Simulation summary

r2SCAN meta-GGA run on LiP [P21/c] finished: mean phonon frequency ⟨ω⟩ for Li atoms = 270 cm⁻¹, mean phonon frequency ⟨ω⟩ for P atoms = 258 cm⁻¹